DFT results

We ran r2SCAN+U on a random solid solution of Sr2V0.25Ti0.75O4 in No. 139 and found that its mixing energy is -1.6 meV per atom, its regular-solution coefficient of the mixing energy is -0.060 eV per shared site, its spin magnetisation per atom is 0.00 Bohr magnetons per atom, its D_calc is 5.04 g cm⁻³ and its excess volume relative to Vegard's law is 0.0 %.

We ran r2SCAN on Au6PdBa12 in No. 148 and found that its plasma frequency ωp is 1.52 eV, its rms Fermi velocity ⟨v_F²⟩^(1/2) is 2.25 ×10⁵ m/s, its bulk resistivity × electron mean free path is 51.2 ×10⁻¹⁶ Ω m², its minimum plasma frequency is 1.43 eV, its maximum plasma energy ħω_p is 1.69 eV and its ρλ product along the best axis is 44.3 ×10⁻¹⁶ Ω m².

We ran r2SCAN on Zn5Au7La in No. 44 and found that its average volume per atom is 17.5 Å³/atom.

We ran EV93 on InAl2NP2 in P3m1 and found that its hole conductivity effective mass (directional harmonic mean) is 0.340 mₑ and its median optical transition energy is 5.092 eV.

We ran r2SCAN, harmonic on double perovskite ScBa2SbO6 and found that its highest lattice vibrational frequency from the r2SCAN meta-GGA is 748 1/cm, its minimum r2SCAN phonon frequency at cell-doubling zone-boundary points (negative if imaginary) is 96 1/cm, its ratio of upper to lower edge energy of the lowest-energy phonon gap with the r2SCAN meta-GGA (taken as 1 if gapless) is 1.07 and its octahedral tilt mode frequency (r2SCAN, negative if imaginary) is 127.7 1/cm.

When Mo3V3Ge2 in No. 155 is calculated with r2SCAN, the calculated band gap is 0.00 eV.

We ran r2SCAN on CaGeF6 in R-3 (at 300 K) and found that its median free path ℓ of the phonons that carry heat is 5.4 nm, its median group speed of heat-conducting phonon modes is 2.2 km/s and its median lifetime of heat-carrying phonons is 2.5 ps.

We ran SevenNet-l3i5 (machine-learned potential) on Mn2CoGa in F-43m (+1.2% biaxial strain in the (001) plane) (remark: without LO-TO splitting) and found that its maximum zone-center phonon frequency (no LO-TO splitting) is 215 1/cm.

When hole-type charge carriers in Na3BS3 in No. 15 is calculated with r2SCAN+SOC, the thermoelectric power at 300 K and a carrier density of 1e+18 cm⁻³ is 714 μV/K, the thermoelectric power at 300 K and a carrier density of 1e+19 cm⁻³ is 516 μV/K, the thermoelectric power at 300 K and a carrier density of 1e+20 cm⁻³ is 320 μV/K and the thermoelectric power at 300 K and a carrier density of 1e+21 cm⁻³ is 143 μV/K.

When TiV3Ga2C2 in P3m1 is calculated with r2SCAN, the plasma frequency along the a axis is 3.3 eV and the c-axis plasma frequency is 2.2 eV.

We ran r2SCAN+SOC on ordered Zn0.75Cd0.25Sn2 in No. 221 and found that its average volume per atom is 25.8 Å³/atom.

When Mo2TiSb in No. 131 is calculated with HSE06, the wavenumber of the lowest-lying optical phonon at the Brillouin zone centre (negative if imaginary) is 111.1 1/cm.

When a neutral missing iridium atom in Rh3IrCa2 in No. 166 (24-atom host supercell, chemical potentials taken from the elemental phases) is calculated with LDA (remark: doubtful: it includes the strain energy of another functional's geometry), the formation energy is 1.70 eV.

We ran HSE06+SOC on conduction-band electrons in In5Bi3S12 in No. 12 and found that its thermoelectric power at 900 K and a carrier density of 1e+18 cm⁻³ is -667 μV/K, its thermoelectric power at 900 K and a carrier density of 1e+19 cm⁻³ is -469 μV/K, its thermoelectric power at 900 K and a carrier density of 1e+20 cm⁻³ is -273 μV/K and its thermoelectric power at 900 K and a carrier density of 1e+21 cm⁻³ is -97 μV/K.

When S on Ge's site in GeS2 in I-42d is calculated with HSE06, the transition level ε(-1/-2) measured from the VBM is 2.35 eV and the transition level ε(-1/-2) measured down from the CBM is 1.35 eV.

When Y2Au2Sn3 in Cmcm is calculated with r2SCAN, the N(EF) including spin-orbit coupling is 0.30 per eV per atom.

When Ca2PtZn6 in P-3m1 is calculated with r2SCAN, the enthalpy of formation is -0.42 eV/atom.

We ran r2SCAN on Ba2HfNbTe6 in Cm and found that its average volume per atom is 35.0 Å³/atom.

When Zn3Ag2Pd in No. 65 is calculated with r2SCAN, the absorption cross section per particle volume (C_abs/V) for a small sphere immersed in water, 400 to 700 nm is 37 μm²/μm³ and the absorption cross section per particle volume (C_abs/V) for a small sphere immersed in water, 700 to 1350 nm is 0.62 μm²/μm³.

We ran HSE06 on a random alloy of CuBS1.5Se0.5 in I-42d and found that its calculated band gap is 2.54 eV.

We ran r2SCAN on VGaO4 in No. 2 and found that its bulk modulus is 104 GPa.

We ran r2SCAN+U shifted to the HSE06 gap on NiLi2Cs2F6 in No. 12 and found that its photon energy hν at the 1 per micron onset of direct absorption is 7.03 eV, its calculated absorption onset relative to the band gap is 1.14 eV, its photon energy hν at the 10 per micron onset of direct absorption is 8.15 eV, its α at 589 nm (direct transitions only) is 0.00 per μm and its ideal solar cell efficiency for a 0.5 μm thick absorber with direct absorption only is 0.0 %.

When a film of Co2FeAl(111) on CaF2(111) is calculated with r2SCAN+rVV10 with HSE06 band edges (remark: this method failed a lab check: a barrier's change between two metals on one substrate), the n-type Schottky barrier height is 2.23 eV and the p-type Schottky barrier height is 7.27 eV.

We ran r2SCAN on TaZnSi2N4 in No. 187 and found that its average volume per atom is 11.5 Å³/atom.

When CrScFeYN4 in No. 12 is calculated with r2SCAN, the maximum atomic magnetic moment μ_max is 3.28 Bohr magnetons, the magnetisation μ0M is 0.00 T and the energy gain of the FM state over the most stable alternative spin configuration is -197 meV per magnetic atom.

We ran PBEsol on ordered Sn0.2Ge0.8Te in No. 8 (-1% axial strain in the [100] direction) and found that its a-axis length is 7.369 Å, its b lattice parameter is 4.215 Å, its lattice constant c is 17.53 Å, its D_calc is 6.442 g cm⁻³, its mean nearest-neighbour (NN) spacing is 2.861 Å and its shortest bond length from Te to its first coordination sphere is 2.838 Å.

When NaZn(SO4)F in C2/c is calculated with r2SCAN, the F 2p electron count per atom (filled states) is 5.8 and the mean energy of the filled fluorine 2p states measured from the valence band edge is -3.22 eV.

When Zr15GeO32 in No. 1 is calculated with r2SCAN, the flatness of the Wulff construction is 1.1 and the Wulff area fraction of the main facet family is 23 %.

When RbSr2USe5 in Immm is calculated with HSE06, the calculated min. direct gap is 1.50 eV.

We ran r2SCAN on Na2Se2O7 in No. 2 and found that its C24 is -0.5 GPa, its C25 is -2.8 GPa, its C26 is 2.6 GPa, its C34 is -2.0 GPa, its C35 is 11.4 GPa and its C36 is 0.2 GPa.

When GaIrMg in No. 24 is calculated with r2SCAN, the reflectivity for light of wavelength 450 nm is 48 %, the reflectivity for light of wavelength 550 nm is 51 %, the reflectivity for light of wavelength 633 nm is 55 % and the reflectivity for light of wavelength 650 nm is 56 %.

We ran derived from displacements and Berry phases for the dielectric response (r2SCAN+U) on FeCuBi2O6 in No. 146 and found that its mean polar phonon frequency is 126 1/cm.